Calculated properties

formula; space group; case; method; result; experimental value
SrGaSiH; P3m1; -; PBEsol on HSE06 bands + spin-orbit coupling; "orientation-averaged electron mobility at 300 K 250.4 cm²/Vs; electron mobility perpendicular to the c axis at 300 K 323.0 cm²/Vs; 300 K electron mobility along the crystallographic c-axis 105.3 cm²/Vs; orientation-averaged mobility of holes at 300 K 249.4 cm²/Vs; hole mobility within the (001) plane at 300 K 271.5 cm²/Vs; μ_h along c at 300 K 205.3 cm²/Vs"; -
Ba2O6SbTl; No. 87; -; r2SCAN meta-GGA; net magnetization 0.00 μB per atom; -
MnP-type platinum monogermanide; No. 62; (001)-oriented surface, 9.1 Å thick; DFT (PBEsol); D(E) averaged from about 0.2 eV below to about 0.2 eV above E_F 0.457 states/eV per atom; -
Co2K3Ni4Te6; No. 71; double counting: fixed, kelvin: 600; PBEsol+DMFT at 600 K with a fixed double counting; percentage of magnetic-ion-derived states at the poorer edge of the DMFT gap E_g, reported as 0 if E_g is zero or set by a wide band 0.0 %; -
AgAuIn; No. 216; -; DFT-LDA; "D(E) averaged from about 0.2 eV below to about 0.2 eV above E_F 0.378 states/eV per atom; Fermi velocity averaged over the Fermi surface 11.57 10⁵ m/s"; -
CsHgLaTe3; No. 63; -; r2SCAN meta-GGA; formation enthalpy -1.28 eV/atom; -
CsF3Tl; No. 225; -; G0W0@r2SCAN (with r2SCAN's spin-orbit coupling added); "calculated lowest direct energy gap at the G0W0 level including spin–orbit interaction 5.37 eV; smallest vertical gap minus band gap by single-shot GW including spin-orbit effects 0.63 eV"; -
zinc-blende ZnTe; -; (110) in-plane biaxial strain of -1.5%; PBEsol on HSE06 bands + spin-orbit coupling; "orientation-averaged electron mobility at 300 K 1473 cm²/Vs; mean μ_e in the strained plane at 300 K 1448 cm²/Vs; electron mobility perpendicular to the strained plane at 300 K 1524 cm²/Vs; orientation-averaged mobility of holes at 300 K 279.5 cm²/Vs; μ_h (strain-plane average, 300 K) 347.2 cm²/Vs; μ_h (300 K, perpendicular to the strained plane) 143.9 cm²/Vs"; "ZnTe (F-43m): hole mobility = 0.01 m²/(V s), or 100 cm²/(V s) (300 K, p-type); unstrained ZnTe (zincblende, F-43m): electron mobility = 340 cm²/(V s) (300 K, intrinsic)"
fcc scandium(II) hydride; -; -; phonons alone in r2SCAN, at 300 K; electron mean free path λ (300 K) 8.7 nm; -
AcBe4CsN4; No. 125; -; r2SCAN+rVV10; "calculated density 5.29 g/cm^3; decomposition energy (negative if stable) -27 meV per atom; cohesive energy 5.09 eV/atom"; -
AgGa; No. 187; -; PBE+D3(BJ); lowest ω_opt(Γ) (< 0 if imaginary) 83.11 cm^-1; -
Hg4CdO5; Imm2; -; HSE06+D3; calculated band-gap energy 1.88 eV; -